First-principles data

[LAK] LiBeP (P6₃mc): unit cell volume (Z = 2) = 72.24 Å³, volume per atom = 12.04 Å³
[SevenNet-l3i5 (machine-learned potential)] Sb₂O₅ (antimonic oxide) (P2₁/c) (remark: doubtful): unit cell volume (Z = 4) = 334.6 Å³
[GGA-PBEsol] MgAg₃ (I4/mmm): unit cell volume = 135.6 Å³, number of atoms in the cell = 8
[r2SCAN meta-GGA] Pt2Sn5 (R-3m): unit cell volume (hexagonal axes, 21 atoms) = 499.0 Å³
[r2SCAN meta-GGA] Rh5Ga2Ge (Pbam): unit cell volume (Z = 2) = 220.8 Å³
[r2SCAN meta-GGA] Hg2CuTi-type Ti₂CoAl (remark: doubtful): unit cell volume = 229.9 Å³, number of atoms in the cell = 16
[r2SCAN meta-GGA] EuGdV₂O₈ (I4̄m2): unit cell volume = 331.9 Å³, number of formula units Z = 2
[HSE06 hybrid DFT] Mg₂La₂Cu₂Si₃Ge (C2): unit cell volume = 388.3 Å³, number of atoms in the cell = 20
[r2SCAN meta-GGA] rock-salt ytterbium(II) telluride: unit cell volume (8 atoms) = 247.1 Å³, volume per atom = 30.89 Å³
[PET-OMat-S (machine-learned potential)] CsHg₂TlTe₄ (I222): unit cell volume (16 atoms) = 721.5 Å³, volume per atom = 45.09 Å³
[SevenNet-l3i5 (machine-learned potential)] KHgF₃ (Pm3̄m): unit cell volume = 96.89 Å³, number of atoms in the cell = 5
[r2SCAN+rVV10] Na2MgBr4 (I4/mmm): unit cell volume = 404.7 Å³, number of atoms in the cell = 14
[DFT-LDA] WHfVO₆ (P312) (remark: not the ground state): unit cell volume = 95.49 Å³, number of atoms in the cell = 9
[r2SCAN meta-GGA] L21 Ni₂MnGa: unit cell volume = 191.9 Å³, number of atoms in the cell = 16
[r2SCAN meta-GGA] RbCu2TeSe (I4mm): unit cell volume = 246.5 Å³, number of formula units Z = 2
[MS2] InAlO₃ (Pm3̄m): unit cell volume = 49.14 Å³, number of atoms in the cell = 5
[GGA-PBEsol] MgTiO3 (P4mm): unit cell volume = 61.00 Å³, number of formula units Z = 1, volume per atom = 12.20 Å³
[HSE06 hybrid DFT] SrTaIr (P4/nmm): unit cell volume = 155.5 Å³, number of formula units Z = 2
[r2SCAN meta-GGA] CaLa₂Y₄ (R3̄m): unit cell volume (hexagonal axes) = 756.0 Å³, number of atoms in the cell = 21
[r2SCAN+D3(BJ)] HfPt₂Se₆ (R3̄): unit cell volume (hexagonal axes) = 627.1 Å³, number of atoms in the cell = 27, volume per atom = 23.22 Å³
[r2SCAN+D3(BJ)] WMoSTe₃ (Pm): unit cell volume = 143.5 Å³, number of formula units Z = 1, volume per atom = 23.91 Å³
[PET-OMat-S (machine-learned potential)] FeZnZr2O6 (R3): unit cell volume (hexagonal axes, Z = 3) = 364.7 Å³
[r2SCAN meta-GGA] La₂HfZrGe₂ (C2/m): unit cell volume = 304.1 Å³, number of formula units Z = 2, volume per atom = 25.34 Å³
[PET-OMat-S (machine-learned potential)] AuAl₃ (P6₃/mmc): unit cell volume = 145.6 Å³, number of atoms in the cell = 8
[PET-OMat-S (machine-learned potential)] HfTa₂CrC₃ (R3m): unit cell volume (hexagonal axes) = 253.7 Å³, number of atoms in the cell = 21, volume per atom = 12.08 Å³
[r2SCAN meta-GGA] caesium silver bismuth chloride double perovskite (Fm3̄m): unit cell volume (Z = 4) = 1264 Å³
[GFN1-xTB (tight binding)] WSSe (P6̄m2): unit cell volume (12 atoms) = 214.0 Å³
[r2SCAN meta-GGA] Co₃Ni₂Ga₃ (Pm): unit cell volume = 94.08 Å³, number of formula units Z = 1
[r2SCAN meta-GGA] Ti₄AuCu (P4/mmm): unit cell volume (Z = 1) = 96.52 Å³, volume per atom = 16.09 Å³
[r2SCAN+rVV10] La₂Sb (I4/mmm): unit cell volume (Z = 4) = 389.9 Å³, volume per atom = 32.49 Å³
[r2SCAN meta-GGA] CuAlGe₂As₄ (I4̄): unit cell volume = 354.2 Å³, number of atoms in the cell = 16
[HSEsol] A15 triniobium germanide (Pm3̄n): unit cell volume = 132.1 Å³, number of formula units Z = 2, volume per atom = 16.51 Å³